Computed values

| Formula | Space group | Method | ε_2 at 3 eV excluding the intraband (Drude) term | ε_2 at 5 eV excluding the intraband (Drude) term |
|---|---|---|---|---|
| Pt3In2Sb | Cmcm | r2SCAN | 11 | 7.5 |